Within r²SCAN, SrZnO2 [Cmcm] is found to have a volume of the unit cell (16 atoms) of 220.4 Å³.